Task: estimate the HSE06 result for CuS in Fm-3m.
Answer: calculated bandgap energy 0.0 eV

Q: What does evGW0@r²SCAN give for AgBSe2 in Cc (at 4 GPa)?
A: The calculated bandgap energy is 1.4 eV.

Task: estimate the HSE06 result for the random-alloy phase of SrHf$_x$Zr$_{1-x}$O$_3$ (x = 0.125) in I4/mcm (remark: The cell didn't keep the structure that is given, since the atoms of one kind of site moved 0.37 Å together, so its values are those of a distorted form).
Answer: calculated bandgap energy 5.3 eV

Task: estimate the HSE06 result for Hf$_2$TiSe$_6$ in C2/m.
Answer: calculated bandgap energy 0.6 eV

Task: estimate the r²SCAN result for Pd3Pt6Ag in P-3m1.
Answer: calculated bandgap energy 0.0 eV

Q: What does HSE06 give for Cu$_2$MgSnSe$_4$ in P$\bar{4}$2m?
A: The calculated bandgap energy is 0.5 eV.

Task: estimate the r²SCAN result for Ba$_2$AuAg$_3$Ge$_4$ in P$\bar{4}$m2.
Answer: calculated bandgap energy 0.0 eV

Q: What does rev-vdW-DF2 give for ZrSn$_2$S$_2$Te$_2$Se$_2$ in C2/m?
A: The calculated bandgap energy is 0.0 eV.